Task: estimate the r²SCAN+U result for O24 Sr1 V6 Y5 in I-4m2, No. 119 (remark: the magnetic order is undecided).
Answer: magnetic moment per formula unit 0.99 μB

Task: estimate the r²SCAN result for Si1 Ta1 in Pnma, No. 62.
Answer: magnetic moment per formula unit 0.00 μB

Task: estimate the r²SCAN+U result for Cr1 Cu3 F12 Rb2 in C2/m, No. 12.
Answer: magnetic moment per formula unit 1.00 μB

Task: estimate the r²SCAN result for Ga1 Ge1 in Imm2, No. 44.
Answer: magnetic moment per formula unit 0.00 μB

Q: What does r²SCAN give for Co1 Fe1 Ti2 in Fm-3m, No. 225?
A: The magnetic moment per formula unit is 0.98 μB.

Q: What does r²SCAN+U give for Ca1 Cl6 Rb1 U1 in P-31c, No. 163?
A: The magnetic moment per formula unit is 3.00 μB.

Q: What does r²SCAN+rVV10 give for As2 Sb2 Te3 in R-3m, No. 166?
A: The magnetic moment per formula unit is 0.00 μB.

Q: What does r²SCAN give for Te4 Zn2 Zr1 in R-3m, No. 166?
A: The magnetic moment per formula unit is 0.00 μB.

Task: estimate the HSE06 result for Ac1 As1 H1 Li1 in P-6m2, No. 187.
Answer: magnetic moment per formula unit 0.00 μB

Task: estimate the MS1 result for Al1 Au2 Ti1 in P4/mmm, No. 123.
Answer: magnetic moment per formula unit 1.06 μB

Q: What does PBE give for Ga4 Sc3 V2 in P63/mcm, No. 193?
A: The magnetic moment per formula unit is 0.00 μB.

Task: estimate the r²SCAN+rVV10 result for In1 La1 Zn3 in I4mm, No. 107.
Answer: magnetic moment per formula unit 0.00 μB

Q: What does TPSS give for B2 Co2 Fe1 Ni1 in Fmm2, No. 42 (remark: another spin order may be lower)?
A: The magnetic moment per formula unit is 4.62 μB.

Task: estimate the r²SCAN result for Ge1 H2 N1 O3 Rb3 in P-1, No. 2.
Answer: magnetic moment per formula unit 0.00 μB

Q: What does r²SCAN give for Au1 Fe2 Pd6 in C2/m, No. 12?
A: The magnetic moment per formula unit is 8.47 μB.

Task: estimate the r²SCAN+rVV10 result for As2 F3 Mn2 Ta1 in Cm, No. 8.
Answer: magnetic moment per formula unit 0.00 μB

Q: What does PBEsol+SOC give for Ru1 Ti2 in P-3m1, No. 164 (remark: another spin order may be lower)?
A: The magnetic moment per formula unit is 0.86 μB.

Task: estimate the PBE result for Al4 Co6 Ta1 Ti1 in Pmm2, No. 25 (remark: another spin order may be lower).
Answer: magnetic moment per formula unit 3.00 μB

Q: What does r²SCAN give for CsRbO2 in Pmmn?
A: The magnetic moment per formula unit is 0.00 μB.

Q: What does r²SCAN give for potassium iron disulfide in C2/c, No. 15?
A: The magnetic moment per formula unit is 0.00 μB.

Q: What does r²SCAN+rVV10 give for glaserite-type Cs3NaMo2O8?
A: The magnetic moment per formula unit is 0.00 μB.

Task: estimate the r²SCAN+rVV10 result for Rh3Pt2Ge in P3m1.
Answer: magnetic moment per formula unit 0.00 μB

Q: What does r²SCAN give for Al12 Fe7 in P-1, No. 2?
A: The magnetic moment per formula unit is 0.00 μB.

Q: What does r²SCAN give for Y5Pb3 in P63/mcm (remark: the magnetic order is undecided)?
A: The magnetic moment per formula unit is 0.4 μB.